Calculated properties

Compound; Space group; Functional; Result
Ga3 In2 P2 Sb3; R3m; PET-MAD-S 1.6 (machine-learned potential); "unit cell volume (hexagonal axes) 827.9 Å³; number of formula units Z 3"
Co1 Ir1 Ru2 Si8; R3m; PET-OMat-S (machine-learned potential); unit cell volume (hexagonal axes, 36 atoms) 531.2 Å³
Al4 As4 Cd1 S1; R3m; r2SCAN+rVV10; "unit cell volume (hexagonal axes, 30 atoms) 692.1 Å³; volume per atom 23.07 Å³"
ordered Si0.1Ge0.9; I-4m2; PET-OMAD-S (machine-learned potential); "unit cell volume 449.2 Å³; number of atoms in the cell 20"
Ni; Fd-3m; PBE; unit cell volume (24 atoms) 275.5 Å³
Al2 As1 Ga2 N3; Cm; r2SCAN; unit cell volume (16 atoms) 213.6 Å³
Ni1 P1 S1; P2_13; r2SCAN; unit cell volume (12 atoms) 170.0 Å³
Si3 Sn2; Imm2; GFN1-xTB (tight binding); "unit cell volume 520.1 Å³; number of formula units Z 4"
cubic strontium fluoride; -; PBEsol; "unit cell volume (12 atoms) 190.9 Å³; volume per atom 15.91 Å³"
NaBa4Ta3O12; Im-3m; HSE06; "unit cell volume (Z = 2) 566.9 Å³; volume per atom 14.17 Å³"
Li3Cu(C5H4O3N2)(C6H4O3N)2(C7H4O3)·4H2O; P1; r2SCAN+D4; "unit cell volume 671.8 Å³; number of atoms in the cell 72"
Hf1 P2 V3; I4mm; r2SCAN+SOC; "unit cell volume (Z = 2) 167.3 Å³; volume per atom 13.94 Å³"
Sn2CSe6; C222; PET-OMat-S+D3(BJ) (machine-learned potential); "unit cell volume 603.6 Å³; number of formula units Z 2; volume per atom 33.53 Å³"
Ni5 Pr12 Tl1; Immm; r2SCAN; "unit cell volume 1005 Å³; number of atoms in the cell 36; volume per atom 27.91 Å³"
ZnCN2 (zinc cyanamide); R-3m; r2SCAN; unit cell volume (hexagonal axes, Z = 3) 127.1 Å³
Hg1 Te2 Zn1; P-4m2; LDA; "unit cell volume 121.9 Å³; number of formula units Z 1"
In1 Pd3; Pmm2; PET-OMAD-S (machine-learned potential); unit cell volume (Z = 1) 62.92 Å³
cubic vacancy-ordered double perovskite rubidium hexaiodotellurate; -; r2SCAN0; "unit cell volume 1606 Å³; number of atoms in the cell 36"
rock-salt tin arsenide; -; revTPSS; "unit cell volume 187.7 Å³; number of formula units Z 4"
InAlPAs; R3m; PBE; "unit cell volume (hexagonal axes) 598.3 Å³; number of formula units Z 6; volume per atom 24.93 Å³"
TiNiGe; P-62m; PBEsol; "unit cell volume 121.4 Å³; number of formula units Z 3; volume per atom 13.49 Å³"
PoI4 (polonium tetraiodide); C2/c; r2SCAN+rVV10; "unit cell volume 858.0 Å³; number of atoms in the cell 20"
Al1 As2 K2 Na1 O6; P-3m1; r2SCAN; unit cell volume (12 atoms) 164.3 Å³
In11 Mg2 N18 Sn2 Y3; P3; r2SCAN; unit cell volume (Z = 1) 545.8 Å³
Cs4 Se7 V2; C2/m; r2SCAN+rVV10; unit cell volume (26 atoms) 951.6 Å³
GaAlBiSb; Cc; r2SCAN+rVV10; "unit cell volume 483.2 Å³; number of formula units Z 4; volume per atom 30.20 Å³"
Ag2 F7 Ti1; C2/c; r2SCAN; unit cell volume (40 atoms) 513.2 Å³
ZrSnS3; Pnma; vdW-DF3-opt2; "unit cell volume 471.0 Å³; number of formula units Z 4; volume per atom 23.55 Å³"
Cu6 Ga2 N1; Fm-3m; MS2; "unit cell volume (Z = 4) 422.5 Å³; volume per atom 11.74 Å³"
F6 Gd1 Sb1; R3; r2SCAN+rVV10; "unit cell volume (hexagonal axes, 24 atoms) 313.2 Å³; volume per atom 13.05 Å³"
Ge1 Mg2 O6 Sn1; R3; PBE; "unit cell volume (hexagonal axes) 325.8 Å³; number of formula units Z 3"
Ge3 Si5 V2 W2; Pm; r2SCAN; "unit cell volume 164.0 Å³; number of formula units Z 1; volume per atom 13.66 Å³"